First-principles data

KCu2TeCl8 in P-1 by r²SCAN+rVV10 -> shortest Cu–Cl bond length 2.22 Å, shortest Te–Cl bond length 2.50 Å, shortest K–Cl bond length 3.07 Å
Pd7Pt3 in C2/m by DFT (r2SCAN) -> K_0 206 GPa
UMoO5 in Pcca by r²SCAN+U -> electron effective mass m_e* along the b direction 8.0 m_e, m_e*[100] 8.7 m_e
Ca2ZnN2 in I4/mmm, neutral N-site vacancy (V(N)), N-rich by DFT (r2SCAN) -> formation energy before geometry optimization 2.51 eV
Na3Sm2BiS6 in C2/m by DFT (r2SCAN) (remark: 4f levels left out) -> calculated minimum vertical gap between the valence and conduction bands 3.19 eV
diamond cubic silicon in Fd-3m, vacancy (V(Si)) by hybrid DFT (HSE06) (remark: the host may rearrange around v_Si(-2)) -> trap level E_t − E_v (2-/-) 0.99 eV, trap depth E_c − E_t (2-/-) 0.16 eV
La6MgSn2S14 in P3, holes in the valence band by r²SCAN+SOC -> Seebeck coefficient at 300 K and a carrier concentration of 1e+18 cm⁻³ 482 μV/K, Seebeck coefficient at 300 K and a carrier concentration of 1e+19 cm⁻³ 288 μV/K, Seebeck coefficient at 300 K and a carrier concentration of 1e+20 cm⁻³ 130 μV/K, Seebeck coefficient at 300 K and a carrier concentration of 1e+21 cm⁻³ 43 μV/K
Ca2BeSi2O7 in P-42_1m by DFT (r2SCAN) -> percent change in lattice parameter a per 1% change in volume 0.31, Δc/c_0 in percent at a ΔV/V_0 of 1% 0.38
Ag3SnSe3 in R-3 by DFT (r2SCAN) -> D(E_F) with spin-orbit interaction 0.31 per eV per atom
Pb4Ge2S3Se3 in C2/m by hybrid DFT (HSE06) -> mean atomic volume 26 Å³ per atom
Sr3Al2P4 in C2/c, (101)-oriented surface, outermost layer Al, subsurface P by DFT (r2SCAN) -> directionally averaged tensile surface stress 0.3 N/m
C14H12BrNO in P2_1 by r²SCAN+rVV10 -> magnitude of e²qQ/h at the N site 3.87 MHz, highest zero-field quadrupole resonance frequency of the N nuclei 3.02 MHz, V_zz at the Br nucleus 77.2 ×10²¹ V/m², bromine electric field gradient (EFG) asymmetry parameter 0.10, magnitude of e²qQ/h at the Br site 576 MHz, highest zero-field quadrupole resonance frequency of the Br nuclei 288 MHz
LuTaP2 in P6_3/mmc by DFT (r2SCAN) -> mean atomic volume 18 Å³ per atom
TaVC2 in R-3m by DFT (r2SCAN) -> V_zz at the Ta nucleus 3.19 ×10²¹ V/m², tantalum electric field gradient (EFG) asymmetry parameter 0.25, magnitude of e²qQ/h at the Ta site 244 MHz, highest zero-field quadrupole resonance frequency of the Ta nuclei 52.0 MHz, V_zz at the V nucleus -0.73 ×10²¹ V/m², vanadium electric field gradient (EFG) asymmetry parameter 0.71
CdHgZnSe3 in Pmm2 by Stillinger-Weber (force field) -> K_0 56 GPa
BiB3O6 (BiBO) in P2_1/c, temperature: 300 by Boltzmann equation in PET-MAD, on a structure that the potential relaxed and DFT didn't -> isotropic average of the lattice thermal conductivity κ_l at 300 K from MLP-based BTE calculations 2.07 W m⁻¹ K⁻¹, largest principal value of the lattice thermal conductivity tensor at 300 K (machine learning interatomic potential, phonon BTE) 2.56 W m⁻¹ K⁻¹, lattice thermal conductivity along the least conductive direction at 300 K (BTE, machine-learned potential) 1.49 W m⁻¹ K⁻¹, anisotropy factor κ_lat(max)/κ_lat(min) at T = 300 K from the BTE with MLIP force constants 1.71, orientation-averaged phonon thermal conductivity at 300 K excluding phonon-isotope scattering (BTE with MLIP force constants) 2.10 W m⁻¹ K⁻¹, mean relative phonon linewidth at 300 K (BTE, machine-learning potential) 2.03 %